First-principles data

- tetragonal Pt2CdGa in P4/mmm: DFT (PBEsol) lowest zone-center optical phonon frequency (negative if imaginary) 60.42 cm-1, mean coefficient of linear thermal expansion at T = 300 K 12.85 10⁻⁶/K, mode-averaged Grüneisen parameter at T = 300 K 2.671, Cp at 300 K 100.36 J/(mol K), entropy (298.15 K) 164.92 J/(mol K)
- orthorhombic CoB in Cmcm: DFT (PBEsol) lowest zone-center optical phonon frequency (negative if imaginary) 204.9 cm-1, mean coefficient of linear thermal expansion at T = 300 K 6.835 10⁻⁶/K, mode-averaged Grüneisen parameter at T = 300 K 1.662, Cp at 300 K 36.60 J/(mol K), entropy (298.15 K) 30.96 J/(mol K) [experiment: CoB (B27, Pnma): heat capacity = 34.6 J/(mol K) (298 K), standard entropy = 30.5 J/(mol K) (298 K)]
- ZrPtSi in Pnma: DFT (PBEsol) lowest zone-center optical phonon frequency (negative if imaginary) 80.58 cm-1, mean coefficient of linear thermal expansion at T = 300 K 7.507 10⁻⁶/K, mode-averaged Grüneisen parameter at T = 300 K 1.937, Cp at 300 K 68.40 J/(mol K), entropy (298.15 K) 86.79 J/(mol K)
- cubic VCr3 in Fm-3m: PET-OMAD-S (machine-learned potential) lowest zone-center optical phonon frequency (negative if imaginary) 277.4 cm-1, mean coefficient of linear thermal expansion at T = 300 K 8.139 10⁻⁶/K, mode-averaged Grüneisen parameter at T = 300 K 1.745, Cp at 300 K 89.72 J/(mol K), entropy (298.15 K) 92.28 J/(mol K)
- tetragonal Cd4SSe3 in P-4m2: PET-OMAD-S (machine-learned potential) lowest zone-center optical phonon frequency (negative if imaginary) 36.64 cm-1, mean coefficient of linear thermal expansion at T = 300 K 3.524 10⁻⁶/K, mode-averaged Grüneisen parameter at T = 300 K 0.387, Cp at 300 K 191.20 J/(mol K), entropy (298.15 K) 333.36 J/(mol K)
- SrBe2N2 in I4/mcm: r2SCAN meta-GGA lowest zone-center optical phonon frequency (negative if imaginary) 126.1 cm-1, mean coefficient of linear thermal expansion at T = 300 K 9.277 10⁻⁶/K, CTE ∥ c at 300 K 24.47 10⁻⁶/K, mode-averaged Grüneisen parameter at T = 300 K 1.246, Cp at 300 K 78.90 J/(mol K), entropy (298.15 K) 74.35 J/(mol K)
- In3As2P in I-4m2: PET-OMAD-S (machine-learned potential) lowest zone-center optical phonon frequency (negative if imaginary) 48.87 cm-1, mean coefficient of linear thermal expansion at T = 300 K 5.070 10⁻⁶/K, mode-averaged Grüneisen parameter at T = 300 K 0.598, Cp at 300 K 140.94 J/(mol K), entropy (298.15 K) 221.76 J/(mol K)
- cubic SnS2 in Fd-3m: PET-OMAD-S (machine-learned potential) lowest zone-center optical phonon frequency (negative if imaginary) 58.60 cm-1, mean coefficient of linear thermal expansion at T = 300 K 1.448 10⁻⁶/K, mode-averaged Grüneisen parameter at T = 300 K 0.106, Cp at 300 K 68.37 J/(mol K), entropy (298.15 K) 89.10 J/(mol K) [experiment: SnS2 (P-3m1): heat capacity = 70 J/(mol K) (298 K); SnS2 (hexagonal, P-3m1): standard entropy = 87.4 J/(mol K) (298 K)]
- InGa2AlSb4 in I-4: r2SCAN meta-GGA lowest zone-center optical phonon frequency (negative if imaginary) 55.93 cm-1, mean coefficient of linear thermal expansion at T = 300 K 5.627 10⁻⁶/K, mode-averaged Grüneisen parameter at T = 300 K 0.675, Cp at 300 K 189.60 J/(mol K), entropy (298.15 K) 302.16 J/(mol K)
- hexagonal KCuTe in P63/mmc: DFT (PBEsol) lowest zone-center optical phonon frequency (negative if imaginary) 41.91 cm-1, mean coefficient of linear thermal expansion at T = 300 K 22.64 10⁻⁶/K, linear thermal expansion coefficient perpendicular to the c axis at 300 K 10.53 10⁻⁶/K, CTE ∥ c at 300 K 46.86 10⁻⁶/K, mode-averaged Grüneisen parameter at T = 300 K 1.335, Cp at 300 K 74.73 J/(mol K)
- GaB2NP2 in P3m1: r2SCAN meta-GGA lowest zone-center optical phonon frequency (negative if imaginary) 143.9 cm-1, mean coefficient of linear thermal expansion at T = 300 K 3.365 10⁻⁶/K, linear thermal expansion coefficient perpendicular to the c axis at 300 K 3.496 10⁻⁶/K, CTE ∥ c at 300 K 3.103 10⁻⁶/K, mode-averaged Grüneisen parameter at T = 300 K 0.776, Cp at 300 K 94.32 J/(mol K)
- InGa2AlAs4 in I-4: r2SCAN meta-GGA lowest zone-center optical phonon frequency (negative if imaginary) 77.16 cm-1, mean coefficient of linear thermal expansion at T = 300 K 5.430 10⁻⁶/K, mode-averaged Grüneisen parameter at T = 300 K 0.712, Cp at 300 K 184.96 J/(mol K), entropy (298.15 K) 257.12 J/(mol K)